{"formula": "Fe3Si", "sg": "Fm-3m", "xc": "Meep, on r2SCAN", "WGP extinction ratio at 365 nm [dB]": 26.2, "wire-grid transmittance T at λ = 365 nm [%]": 66}
{"formula": "Ti₃InN", "sg": "Pm3̄m, #221", "xc": "Meep, on r2SCAN", "WGP extinction ratio at 365 nm [dB]": 25.8, "wire-grid transmittance T at λ = 365 nm [%]": 66}
{"formula": "W₂₃Si₄₄Bi₈As₂", "sg": "P4/mmm, #123", "case": "gap: HSE06, wavelength: 365, period: 100, width: 30, height: 150", "xc": "Meep, on r2SCAN", "WGP extinction ratio at 365 nm [dB]": 46.0, "wire-grid transmittance T at λ = 365 nm [%]": 61}
{"formula": "Y₄GaN₃", "sg": "P6₃/mmc, #194", "xc": "Meep, on r2SCAN", "WGP extinction ratio at 365 nm [dB]": 11.5, "wire-grid transmittance T at λ = 365 nm [%]": 69}
{"formula": "Fe₇Al₃", "sg": "R3̄m, #166", "xc": "Meep, on r2SCAN", "WGP extinction ratio at 365 nm [dB]": 26.7, "wire-grid transmittance T at λ = 365 nm [%]": 66}